Calculated properties

| formula | symmetry | case | theory | lattice strain perpendicular to the (11-20) planes [%] |
|---|---|---|---|---|
| Pr2O3 (praseodymium(III) oxide) | P-3m1, no. 164 | (11-20) in-plane biaxial strain of -1.2% | DFT-PBEsol | 1.167 |